First-principles data

At the rVV10 level, Al3GaTeSe2S in Pm shows a cell volume per atom of 26.6 Å³ per atom. According to r²SCAN, NbNiRuZn in I-4m2 has a principal EFG component Vzz at the Nb site of -0.18 ×10²¹ V/m², a Nb quadrupolar asymmetry parameter ηQ of 0.00, a magnitude of CQ(Nb) of 1.42 MHz, a highest nuclear quadrupole resonance frequency of niobium of 0.236 MHz, a principal EFG component Vzz at the Ni site of -0.25 ×10²¹ V/m² and a Ni quadrupolar asymmetry parameter ηQ of 0.00. At the r²SCAN level, Sc5NbN6 in C2/m shows a modulus of elasticity in shear of 179 GPa, an elastic modulus of 427 GPa, a transverse contraction ratio of 0.19, a D_calc of 4.99 g/cm^3, a K of 233 GPa and a universal anisotropy index (5G_V/GR + KV/KR − 6) of 0.00. According to r²SCAN, CrRh3Ga2 in P-3m1 has a principal EFG component Vzz at the Cr site of 0.48 ×10²¹ V/m², a Cr quadrupolar asymmetry parameter ηQ of 0.44, a magnitude of CQ(Cr) of 1.76 MHz, a highest nuclear quadrupole resonance frequency of chromium of 0.906 MHz, a principal EFG component Vzz at the Ga site of 0.61 ×10²¹ V/m² and a Ga quadrupolar asymmetry parameter ηQ of 0.64.